Computed values

With HSE06@PBE, we obtain for Ga2AlP2N (Cm) a calculated E<sub>gap</sub> of 1.2 eV.

With r²SCAN, we obtain for orthorhombic Zr<sub>3</sub>CP (Cmcm, #63) a crystallographic density D<sub>x</sub> of 6.31 g/cm3, an energy above the convex hull of competing phases of -37 meV atom⁻¹, a cohesive energy of 6.79 eV per atom and a DOS at E<sub>F</sub> of 0.39 per eV per atom.